La2CuSb4 (space group P-4m2, no. 115) / PBEsol with spin–orbit coupling / plasma energy ħω_p: 4.3 eV / root mean square electron velocity on the Fermi surface: 0.68 ×10⁶ m/s / spin-summed Fermi-level DOS: 0.41 per eV per atom / dimensionless electron–phonon coupling (EPC) strength λ: 0.34 / λtr: 0.41 / λtr-weighted median phonon energy: 12 meV
CuSO3 (space group C2/m, no. 12) / r2SCAN+rVV10 / E above hull: 148 meV per atom / energy of cohesion: 4.17 eV/atom / ρ: 3.63 g/cm³
La3YO4Br2I2 (space group I4mm, no. 107) / r2SCAN+D3(BJ)-ATM / hole effective mass (harmonic mean over directions): 0.947 m0 / mixing energy relative to Y2O2BrI and La2O2BrI in the P4mm structure: 5.298 meV per atom
YTh31 (space group Pm-3m, no. 221) / r2SCAN / ρ: 11.74 g/cm³ / E_compound − E_competing phases: 9 meV per atom / energy of cohesion: 5.86 eV/atom / electronic DOS g(EF): 1.20 per eV per atom
2H-MoS2 (space group P6_3/mmc, no. 194), Ta_Mo defect, growth conditions giving the lowest defect formation energy / r2SCAN+rVV10 with HSE06 band edges / ΔHf (EF = E_VBM + Eg/2): -0.45 eV
wurtzite AlN, nearest-neighbor Zn_Al–Ge_Al pair / HSE06 / metastable (1-/2-) CTL above the VBM: 4.71 eV / metastable (1-/2-) CTL below the CBM: 0.88 eV
LaZn3 (space group Pmmn, no. 59) / r2SCAN / reflectance at 450 nm: 58 % / reflectance at 550 nm: 58 % / reflectance at 633 nm: 56 % / reflectance at 650 nm: 55 %
Ti6GaN (space group R-3, no. 148) / HSE06 (remark: doubtful: it includes the strain energy of another functional's geometry) / formation energy per atom: -0.7 eV/atom